Simulation summary

r2SCAN+rVV10 gives Sc5SnBi4 (#87) an energy above the ground-state hull of 54 meV per atom, an atomization energy per atom of 4.26 eV atom⁻¹, a total DOS at the Fermi energy of 0.25 per eV per atom, an unenhanced Sommerfeld coefficient γ of 5.9 mJ/(mol K²), a ρ_calc of 7.39 g/cm^3 and a ΔEf with SOC of -0.778 eV atom⁻¹.
DFT-r2SCAN gives SrYPd2In4 (#38) an energy above the ground-state hull of 29 meV per atom, an atomization energy per atom of 3.67 eV atom⁻¹, a total DOS at the Fermi energy of 0.49 per eV per atom, an unenhanced Sommerfeld coefficient γ of 9.20 mJ/(mol K²) and a ρ_calc of 7.60 g/cm^3.
PBEsol+DMFT gives NiCo4Ga3 (#123) a γ of 51.264 mJ/(mol K²).
DFT-r2SCAN predicts that Fe4Rh5Cu (#123) has an energy above the ground-state hull of 9 meV per atom, an atomization energy per atom of 5.19 eV atom⁻¹, a total DOS at the Fermi energy of 0.38 per eV per atom, an unenhanced Sommerfeld coefficient γ of 8.9 mJ/(mol K²) and a ρ_calc of 10.03 g/cm^3.
DFT-r2SCAN gives feldspar-type SrGa2Si2O8 a heat capacity at 50 K and constant volume of 44 J/(mol K), a heat capacity at 100 K and constant volume of 101 J/(mol K), a heat capacity at 200 K and constant volume of 176 J/(mol K), a heat capacity at 298 K and constant volume of 222 J/(mol K), a heat capacity at 600 K and constant volume of 286 J/(mol K) and a heat capacity at 1000 K and constant volume of 308 J/(mol K).
DFT-r2SCAN gives Sc2HfSe4 (#65) an energy above the ground-state hull of 20 meV per atom, an atomization energy per atom of 5.27 eV atom⁻¹, a total DOS at the Fermi energy of 0.47 per eV per atom, an unenhanced Sommerfeld coefficient γ of 7.70 mJ/(mol K²), a ρ_calc of 6.16 g/cm^3 and a ΔEf with SOC of -1.765 eV atom⁻¹.
DFT-r2SCAN gives TmNiAl4 (#63) an energy above the ground-state hull of 1 meV per atom, a total DOS at the Fermi energy of 0.31 per eV per atom, an unenhanced Sommerfeld coefficient γ of 4.32 mJ/(mol K²) and a ρ_calc of 5.57 g/cm^3.
r2SCAN+DMFT at 600 K with a fixed double counting predicts that CoBeB (#9) (double counting: fixed, bands: r2scan, kelvin: 600) has a relative DMFT spectral weight of the magnetic ions at the poorer gap edge (taken as 0 for no gap or a gap set by a wide band) of 0.00 % and an electronic heat capacity coefficient by DMFT of 2.7 mJ/(mol K²).